Simulation summary

At the DFT-r2SCAN level, HAsO$_{3}$ (P1) shows a cell volume V (15 atoms) of 180.3 Å³ and a volume per atom of 12.02 Å³.

At the AM05 level, InGa5AsSb5 (P3m1) shows a cell volume V of 344.7 Å³ and a number of atoms in the cell of 12.

According to DFT (LDA), ordered Mg$_{0.5}$Hg$_{0.5}$S (R3m) has a cell volume V (hexagonal axes, 12 atoms) of 278.5 Å³.

According to r2SCAN+U, Ag$_{3}$CoF$_{6}$ (Immm) has a cell volume V of 279.8 Å³, a number of formula units Z of 2 and a volume per atom of 13.99 Å³.